Computed values

Calculations on CaHfPb2O6 in P4mm (on the lattice of BaHfPb2O6) with HSE06 hybrid DFT (remark: doubtful: two programs disagree under PBEsol) yield an average distance from the Ca site to its 12 nearest neighbors of 2.950 Å.